Simulation summary

* ordered RbCl0.25Br0.75 in Pm-3m, uniaxial strain ∥ [110]: +2.4%: DFT-PBEsol total energy per atom referenced to zero strain 0.959 meV atom⁻¹, stress along the uniaxial loading direction (positive for tension) 0.333 GPa
* MnAu in P4/mmm: DFT-r2SCAN rms group velocity of electrons at the Fermi energy 8.04 10⁵ m/s, intraband plasma frequency for a-axis polarisation 5.75 eV, ωp (E ∥ b) 5.75 eV, unscreened plasma frequency along c 6.25 eV
* Sn3Pd5La2 in Ibam: DFT-r2SCAN ρλ product along the least favorable axis 29.3 ×10⁻¹⁶ Ω m²
* RuGdSr2O6 in I4/m: DFT-r2SCAN hole effective mass in the ab plane 3.0 mₑ
* cubic Hf3N4: DFT-r2SCAN modulus of rigidity 117 GPa, modulus of elasticity 297 GPa
* Sr2O2F2 in C2/m: DFT-r2SCAN electron Fröhlich coupling constant α 5.04, Fröhlich polaron binding energy for electrons 259.3 meV, dimensionless Fröhlich parameter α (holes) 8.53, mode-averaged longitudinal polar-optical phonon energy 48 meV, clamped-ion dielectric constant ε∞ for polaron modeling 2.54, static dielectric constant used in the polaron calculation 7.2
* CoGd5Sb2 in Pnma: r2SCAN+rVV10 average Gd Bader charge 1.15 e, average Co Bader charge -2.02 e, average Sb Bader charge -1.86 e
* B1 LaS, (1 0 0) slab: r2SCAN+rVV10 specific surface energy 0.8 J/m^2
* Sr5Ge7 in P-62m: DFT-r2SCAN reflectivity (450 nm) 48 %, reflectivity (550 nm) 41 %, reflectivity (633 nm) 36 %, reflectivity (650 nm) 36 %
* Al3Ru2 in I4/mmm: DFT-HSE06 mean atomic volume 13 Å³ per atom
* Al12CuY4 in Im-3m: DFT-r2SCAN L* value 82, a* coordinate in CIELAB color space 2, CIE b* -3, C* (CIELAB color) 4
* Mg2CaP2 in Pnma: DFT-r2SCAN magnetic moment per atom 0.0 μ_B/atom
* Ba6PtS5 in C2/m, electrons: HSE06+SOC thermopower S with 1e+18 carriers/cm³ at 900 K -763 μV/K, thermopower S with 1e+19 carriers/cm³ at 900 K -565 μV/K, thermopower S with 1e+20 carriers/cm³ at 900 K -366 μV/K, thermopower S with 1e+21 carriers/cm³ at 900 K -164 μV/K
* RhNi4Ti in P6/mmm: DFT-r2SCAN unscreened Drude plasma frequency ħω_p 3.70 eV, lowest principal unscreened plasma frequency 3.02 eV, lowest plasmon energy 11.76 eV, solar absorptivity of the opaque material 34 %, luminous transmittance of a 10 nm thick film 12 %, hyperbolic bandwidth 0.00 eV
* Se_Si substitutional impurity at the NiSi2(110)∥Si(110) interface, areal density 1.59 × 10¹⁴ cm⁻²: DFT-HSE06 (remark: an idealized interface; the same calculation in r2SCAN failed its lab check) segregation energy relative to bulk silicon -1.37 eV, impurity segregation energy (interface minus bulk NiSi2) -1.17 eV, energy to move the dopant from the silicon interior to the NiSi2 interior -0.21 eV, ΔΦBn (doped − undoped) -0.13 eV
* WO2F2 in Cmcm: DFT-HSE06 calculated bandgap in the monolayer limit 4.16 eV
* ordered GeTe0.875Se0.125 in R3m: r2SCAN+rVV10 phonon free energy at 50 K 19 meV atom⁻¹, phonon free energy at 100 K 12 meV atom⁻¹, phonon free energy at 200 K -16 meV atom⁻¹, phonon free energy at 298 K -56 meV atom⁻¹, phonon free energy at 600 K -224 meV atom⁻¹, phonon free energy at 1000 K -505 meV atom⁻¹
* Pna21 ZnCl2(010) on C2/m Ga2O3(100): r2SCAN+rVV10 work of separation W_sep 0.479 J/m^2, closest atomic contact across the interface 2.09 Å, potential step due to the interface dipole 1.28 eV
* WBa2O5 in Pnma, P_O defect (site 3 of 4), 1/20 substitution: B1WC calculated electronic gap between occupied and empty levels 0.000 eV
* ZrTe3O8 in Ia-3: DFT-HSE06 calculated Eg 5.1 eV
* Hf2Pt2AlSb in I-42d: DFT-r2SCAN (remark: without LO-TO splitting) highest phonon wavenumber at q = 0 (without LO–TO splitting) 304 1/cm
* Pr4(SeO3)2(SeO4)F6 in C2/c: DFT-HSE06 (remark: 4f levels left out) calculated minimum direct band gap 5.92 eV
* V3Ni5Sb5 in C2: DFT-r2SCAN hull distance 0.0 meV atom⁻¹, crystal binding energy relative to isolated atoms 4.11 eV/atom, mass density 7.40 g/cm^3, E_form (SOC) -0.256 eV/atom
* SbSeCl in R-3m: rVV10 mean atomic volume 29 Å³ per atom
* SnSr2O2S2 in C2/m: DFT-r2SCAN εs 17
* MoZn2CdN4 in Pmn21: DFT-r2SCAN mean atomic volume 13 Å³ per atom
* KNbO3/LaScO3 on SrZr0.5Sn0.5O3(001): a dielectric-dependent hybrid+SOC valence band lineup (first layer measured from the second layer) 0.347 eV, calculated bandgap of the first layer 2.738 eV, calculated bandgap of the second layer 6.143 eV
* SiBr4 in I-42m: HSE06+D3 a-axis lattice constant 5.937 Å, lattice parameter c 10.68 Å, mass density 3.069 g/cm^3, average nearest-neighbour interatomic distance 2.190 Å; vs measured: SiBr4 (phase not stated): density 3.292 g/cm³ (202 K)
* Al2VSi2O8 in P-3: r2SCAN+U compression modulus 133 GPa
* HP2-SiS2, Mn_Si defect, Wyck. 4e, frac. coords [0.2, 0.13, 0.66]: r2SCAN with HSE06 band edges (remark: further charges may be stable) zero-phonon line for electron capture in charge state 0 2.12 eV, Franck–Condon shift for electron capture at charge 0 0.53 eV, mean phonon energy ħω for electron capture at q = 0 42 meV, photoluminescence peak energy for radiative recombination of a conduction-band electron with the defect in charge state 0 1.58 eV
* C14H18Br2At2N2 in P-1, +0.75% uniaxial strain along [100]: DFT-r2SCAN calculated direct band gap 2.695 eV
* GdScO3 in Pnma, neutral O vacancy, site 8d at 0.2 0.56 0.69, O-rich: DFT-r2SCAN formation energy before geometry optimization 6.99 eV, ΔM_tot 0.0 μ_B